{"compound": "melt-quenched amorphous Hf0.93Ti0.07O2", "method": "r2SCAN+rVV10", "remark": "a learned potential made the glass; this method failed its lab check; its conductivities tend to be low", "thermal conductivity at 100 K from Allen-Feldman theory [W/(m·K)]": 0.412, "thermal conductivity at 150 K from Allen-Feldman theory [W/(m·K)]": 0.570, "thermal conductivity at 200 K from Allen-Feldman theory [W/(m·K)]": 0.693, "thermal conductivity at 250 K from Allen-Feldman theory [W/(m·K)]": 0.784, "thermal conductivity at 400 K from Allen-Feldman theory [W/(m·K)]": 0.933, "thermal conductivity at 500 K from Allen-Feldman theory [W/(m·K)]": 0.979}
{"compound": "AuBaO4", "space_group": "P-1, No. 2", "method": "r2SCAN", "lowest Γ-point phonon frequency excluding acoustic modes (imaginary reported as negative) [cm⁻¹]": 66.37}
{"compound": "Tl3CrSb2Te6", "space_group": "C2/m", "method": "r2SCAN+rVV10", "average volume per atom [Å³/atom]": 31.6}
{"compound": "LaNiPdSb2", "space_group": "P4/nmm, No. 129", "method": "r2SCAN", "imaginary part of the dielectric constant due to interband transitions at 3 eV": 12, "imaginary part of the dielectric constant due to interband transitions at 5 eV": 8.0}
{"compound": "MnZr2", "space_group": "C2/m, No. 12", "method": "r2SCAN", "resistivity–mean free path product along the worst axis [×10⁻¹⁶ Ω m²]": 46.7}
{"compound": "AgInScZr", "space_group": "F-43m, No. 216", "method": "r2SCAN", "g(E_F) [per eV per atom]": 0.44}
{"compound": "AsSe", "space_group": "P212121, No. 19", "method": "HSE06", "calculated band gap [eV]": 1.34, "lab value": "AsSe (amorphous): optical gap = 1.55 eV (298 K, glass; edge at 15% transmission, 0.178 cm thick (absorption about 8 cm-1), optical transmission)"}
{"compound": "MoTe2", "space_group": "P21/m, No. 11", "method": "r2SCAN with spin–orbit coupling", "remark": "The undoped crystal's own electrons and holes change the coefficient by 10 μV/K or more up to 10²⁰ per cm³ at 300 K, up to 10²¹ at 600 K and up to 10²¹ at 900 K, and the second set's often at heavier doping and lower temperature too. Those values, of which some even have their sign reversed, hang on the overlap, and on giving electrons and holes the same relaxation time. r2SCAN can close a real gap. HSE06 gives these bands no gap", "S (undoped, 300 K) [μV/K]": -17, "S (undoped, 600 K) [μV/K]": -12, "S (undoped, 900 K) [μV/K]": -4}